Calculations on the strontium lanthanum platinum germanide SrLaPt2Ge4 (space group Amm2) with DFT (r2SCAN) yield an elastic constant (C11) of 143 GPa, an elastic constant (C12) of 60.3 GPa, an elastic constant (C13) of 90.6 GPa, an elastic constant (C22) of 132 GPa, an elastic constant (C23) of 58.9 GPa and an elastic constant (C33) of 150 GPa. With DFT (r2SCAN), we obtain for CaTa2O3(PO4)2 (space group C2/c) an elastic constant (C11) of 281 GPa, an elastic constant (C12) of 55.7 GPa, an elastic constant (C13) of 65.0 GPa, an elastic constant (C22) of 147 GPa, an elastic constant (C23) of 46.4 GPa and an elastic constant (C33) of 171 GPa. Calculations on Ba2Au3ZnGa4 intermetallic (space group P-4m2) with DFT (r2SCAN) yield an elastic constant (C11) of 105 GPa, an elastic constant (C13) of 56.5 GPa, an elastic constant (C33) of 83.6 GPa and an elastic constant (C66) of 13.4 GPa. With DFT (r2SCAN), we obtain for K3NS2O6·H2O (space group P-1) an elastic constant (C44) of 17.6 GPa, an elastic constant (C55) of 11.6 GPa, an elastic constant (C66) of 12.5 GPa, an elastic constant (C14) of 3.4 GPa, an elastic constant (C15) of -0.2 GPa and an elastic constant (C16) of 3.1 GPa. With DFT (r2SCAN), we obtain for LaMg2Al2 intermetallic (space group I4/mmm) an elastic constant (C11) of 92.3 GPa, an elastic constant (C12) of 34.8 GPa, an elastic constant (C13) of 34.5 GPa, an elastic constant (C33) of 99.4 GPa, an elastic constant (C44) of 50.6 GPa and an elastic constant (C66) of 46.4 GPa. Calculations on Y3Mg2AgAu2In (space group Amm2) with DFT (r2SCAN) yield an elastic constant (C44) of 30.9 GPa, an elastic constant (C55) of 50.2 GPa and an elastic constant (C66) of 44.6 GPa. Calculations on Y2HfFe9 intermetallic (space group R-3m) with DFT (r2SCAN) yield an elastic constant (C11) of 185 GPa, an elastic constant (C12) of 77.3 GPa, an elastic constant (C13) of 81.2 GPa, an elastic constant (C33) of 230 GPa, an elastic constant (C44) of 49.1 GPa and an elastic constant (C14) of 3.8 GPa. Calculations on BaAg5Ga2 intermetallic (space group Immm) with DFT (r2SCAN) yield an elastic constant (C11) of 76.1 GPa, an elastic constant (C12) of 51.8 GPa, an elastic constant (C13) of 48.4 GPa, an elastic constant (C22) of 116 GPa, an elastic constant (C23) of 47.7 GPa and an elastic constant (C33) of 91.2 GPa. With DFT (r2SCAN), we obtain for YNi2Zn9 intermetallic (space group I4_1/amd) an elastic constant (C11) of 157 GPa, an elastic constant (C12) of 108 GPa, an elastic constant (C13) of 65.8 GPa, an elastic constant (C33) of 201 GPa, an elastic constant (C44) of 40.0 GPa and an elastic constant (C66) of 40.8 GPa. With DFT (r2SCAN), we obtain for NiAu6 intermetallic (space group C2/m) (remark: elastically unstable) an elastic constant (C46) of 17.6 GPa. Calculations on RbNp(SO4)2 (space group P2_1/c) with DFT (r2SCAN) yield an elastic constant (C46) of 9.1 GPa. With r²SCAN+rVV10, we obtain for C9H4MnN2O4 (space group P2_1/c) an elastic constant (C46) of 5.1 GPa. Calculations on type-V clathrate Si (space group P6_3/mmc) with DFT (r2SCAN) yield an elastic constant (C11) of 148 GPa, an elastic constant (C12) of 49.0 GPa, an elastic constant (C13) of 49.4 GPa, an elastic constant (C33) of 149 GPa and an elastic constant (C44) of 50.4 GPa. Calculations on La3ScIn12 intermetallic (space group P4/mmm) with DFT (r2SCAN) yield an elastic constant (C11) of 90.0 GPa, an elastic constant (C12) of 38.8 GPa, an elastic constant (C13) of 39.4 GPa, an elastic constant (C33) of 88.7 GPa, an elastic constant (C44) of 32.5 GPa and an elastic constant (C66) of 29.1 GPa. Calculations on the tantalum molybdenum boride Ta3Mo2B6 (space group Cmmm) with DFT (r2SCAN) yield an elastic constant (C44) of 240 GPa, an elastic constant (C55) of 257 GPa and an elastic constant (C66) of 213 GPa. Calculations on La6GeP2S3 (space group C2/m) with r²SCAN+rVV10 yield an elastic constant (C46) of -10.0 GPa. Calculations on the zinc aluminum telluride ZnAl2Te4 (space group Fd-3m) with r²SCAN+rVV10 yield an elastic constant (C11) of 77.7 GPa, an elastic constant (C12) of 47.4 GPa and an elastic constant (C44) of 41.8 GPa. Calculations on Fe2Ni9Sn intermetallic (space group P4/mmm) with DFT (r2SCAN) yield an elastic constant (C11) of 286 GPa, an elastic constant (C12) of 157 GPa, an elastic constant (C13) of 159 GPa, an elastic constant (C33) of 277 GPa, an elastic constant (C44) of 127 GPa and an elastic constant (C66) of 131 GPa. With DFT (r2SCAN), we obtain for SrMgSi2P4 (space group I-4) an elastic constant (C11) of 143 GPa, an elastic constant (C12) of 56.5 GPa, an elastic constant (C13) of 46.3 GPa, an elastic constant (C33) of 51.3 GPa, an elastic constant (C44) of 36.1 GPa and an elastic constant (C66) of 21.8 GPa. With DFT (r2SCAN), we obtain for Ca2AgZn intermetallic (space group P2_1/m) an elastic constant (C46) of -1.5 GPa. Calculations on La4CoAg3 intermetallic (space group P4/mmm) with DFT (r2SCAN) yield an elastic constant (C11) of 71.0 GPa, an elastic constant (C12) of 37.2 GPa, an elastic constant (C13) of 48.4 GPa, an elastic constant (C33) of 79.6 GPa, an elastic constant (C44) of 23.5 GPa and an elastic constant (C66) of 22.4 GPa. With DFT (r2SCAN), we obtain for Cu6ZnGa2 (space group C2/m) an elastic constant (C44) of 69.7 GPa, an elastic constant (C55) of 36.3 GPa, an elastic constant (C66) of 79.9 GPa, an elastic constant (C15) of 39.7 GPa, an elastic constant (C25) of -12.1 GPa and an elastic constant (C35) of -27.6 GPa. Calculations on Ti3NiPt2Ga2Al (space group Amm2) with DFT (r2SCAN) yield an elastic constant (C44) of 84.6 GPa, an elastic constant (C55) of 94.0 GPa and an elastic constant (C66) of 93.3 GPa. With DFT (r2SCAN), we obtain for Ca2IrPtSn4 intermetallic (space group Amm2) an elastic constant (C44) of 36.4 GPa, an elastic constant (C55) of 35.9 GPa and an elastic constant (C66) of 67.5 GPa.